Calculated properties

With r2SCAN, we obtain for SrReN3 [C2/c] a formation energy per atom of -0.69 eV atom⁻¹.

With LDA, we obtain for tetragonal Ru3Mo2Ti [P4/mmm] (remark: doubtful: it includes the strain energy of another functional's geometry) a formation energy per atom of -0.10 eV atom⁻¹.

Calculations on rhombohedral Ta2CAs2 [R-3m] with rev-vdW-DF2 yield a formation energy per atom of -0.37 eV atom⁻¹.

Calculations on tetragonal cadmium arsenide [I41/acd] with PBE yield a formation energy per atom of -0.11 eV atom⁻¹. When it is measured, the formation enthalpy is -38.1 kJ/mol.

Calculations on tetragonal dicalcium manganate [I4/mmm] with r2SCAN yield a formation energy per atom of -2.80 eV atom⁻¹.

With HSE06, we obtain for tetragonal SnAgAu2 [P4/mmm] (remark: doubtful: it includes the strain energy of another functional's geometry) a formation energy per atom of -0.06 eV atom⁻¹.

Calculations on monoclinic Sc2Mg2Te5 [C2/m] with r2SCAN yield a formation energy per atom of -1.25 eV atom⁻¹.

With r2SCAN+rVV10, we obtain for rhombohedral SnTlBr3 [R3c] a formation energy per atom of -0.85 eV atom⁻¹.

With r2SCAN+rVV10, we obtain for trigonal nickel selenide [P-3m1] a formation energy per atom of -0.27 eV atom⁻¹. In experiments on NiSe (phase not stated), the formation enthalpy is -14.1 kcal/mol (298 K).

Calculations on monoclinic In2TeS5 [Cm] with r2SCAN+rVV10 yield a formation energy per atom of -0.45 eV atom⁻¹.

With r2SCAN, we obtain for monoclinic Au5Rb6Cl [C2/m] a formation energy per atom of -0.57 eV atom⁻¹.

Calculations on cubic AlInV6 [Pm-3] with r2SCAN yield a formation energy per atom of -0.07 eV atom⁻¹.

Calculations on orthorhombic InAuCoPd [Pmmm] with PBEsol yield a formation energy per atom of -0.09 eV atom⁻¹.

Calculations on monoclinic IrNi5Ti6 [C2/m] with r2SCAN yield a formation energy per atom of -0.47 eV atom⁻¹.

With r2SCAN, we obtain for La8Rh5Au [I-4] a formation energy per atom of -0.75 eV atom⁻¹.

Calculations on Mo3Se2Te4 [P3m1] with rVV10 yield a formation energy per atom of -0.28 eV atom⁻¹.